With the study of a defect (r2SCAN, against HSE06's band edges), we obtain for a Sb atom occupying a Cd lattice site in Cd$_3$BeS$_4$ (I$\bar{4}$2m) a defect's formation energy in mid-gap, under the growth that favours it of 1.08 eV and a defect's formation energy in mid-gap on its cheapest site, under the growth that favours it of 1.08 eV.
Calculations on a P interstitial in CuIn$_2$AsS$_2$ (I$\bar{4}$m2) with the study of a defect (r2SCAN, against HSE06's band edges) yield a defect's formation energy in mid-gap, under the growth that favours it of 1.89 eV and an interstitial's formation energy in mid-gap, from its element of 1.75 eV.
With the study of a defect (r2SCAN+rVV10, against HSE06's band edges), we obtain for Ni on In's site in In2SnTe (I-42d) a defect's formation energy in mid-gap, under the growth that favours it of 2.05 eV.